{"compound": "Ca2IrPtN", "space_group": "#123", "method": "DFT-r2SCAN", "nearest neighbours (Ir–N) [Å]": 1.85, "nearest neighbours (Ca–N) [Å]": 2.50, "nearest neighbours (Ca–Pt) [Å]": 3.11}
{"compound": "AgCuCdSiTe4", "space_group": "#82", "method": "r2SCAN+rVV10", "nearest neighbours (Si–Te) [Å]": 2.54, "nearest neighbours (Cu–Te) [Å]": 2.55, "nearest neighbours (Ag–Te) [Å]": 2.75, "nearest neighbours (Cd–Te) [Å]": 2.85}